{"formula": "ScPt₅Sb", "sg": "P4/mmm, #123", "xc": "HISS+SOC", "cell volume V [Å³]": 118.6, "number of atoms in the cell": 7, "volume per atom [Å³]": 16.95}
{"formula": "HfTiMoCu", "sg": "Imm2", "xc": "HSE06", "cell volume V (Z = 2) [Å³]": 129.8}
{"formula": "Ge8Se7Te", "sg": "C2/m", "xc": "PET-OMAD-S (machine-learned potential)", "cell volume V [Å³]": 704.3, "number of atoms in the cell": 32}
{"formula": "Ti₂Bi₂N", "sg": "P-3m1, #164", "xc": "r2SCAN", "cell volume V (5 atoms) [Å³]": 102.1}
{"formula": "Ta₄Pt₄SiGe₃", "sg": "Cm, #8", "xc": "PBEsol", "cell volume V [Å³]": 377.4, "number of atoms in the cell": 24}
{"formula": "Tb₂SnS₅", "sg": "Pbam, #55", "xc": "r2SCAN", "cell volume V (Z = 2) [Å³]": 335.5}
{"formula": "hcp Sc", "sg": "P6₃/mmc, #194", "xc": "r2SCAN+rVV10", "cell volume V (2 atoms) [Å³]": 49.50}
{"formula": "MgCo₅(P₂O₇)₄", "sg": "P1, #1", "xc": "r2SCAN+U", "cell volume V (Z = 1) [Å³]": 489.7}
{"formula": "MgCdTe2", "sg": "C2/m", "xc": "LDA", "cell volume V [Å³]": 416.8, "number of atoms in the cell": 16}
{"formula": "HfMnAl₅", "sg": "P4/mmm, #123", "xc": "r2SCAN", "cell volume V [Å³]": 116.0, "number of formula units Z": 1}
{"formula": "BaRuPtO₆", "sg": "P312, #149", "xc": "PBEsol", "cell volume V [Å³]": 133.5, "number of formula units Z": 1}
{"formula": "CoPt₃Ge₂Si₂", "sg": "P4mm, #99", "xc": "PET-OMat-S (machine-learned potential)", "cell volume V (8 atoms) [Å³]": 118.4, "volume per atom [Å³]": 14.80}
{"formula": "NaAlO₂", "sg": "Fd-3m, #227", "xc": "PBEsol", "cell volume V [Å³]": 507.1, "number of atoms in the cell": 32}
{"formula": "Ga₃P₂Sb", "sg": "Cm, #8", "xc": "r2SCAN+SOC", "cell volume V [Å³]": 549.8, "number of atoms in the cell": 24}
{"formula": "PtNiSi₄", "sg": "R-3m, #166", "xc": "PET-OMat-S (machine-learned potential)", "cell volume V (hexagonal axes, 18 atoms) [Å³]": 269.1}
{"formula": "InGa₃Te₄", "sg": "P3m1, #156", "xc": "LDA", "cell volume V [Å³]": 244.2, "number of formula units Z": 1, "volume per atom [Å³]": 30.52}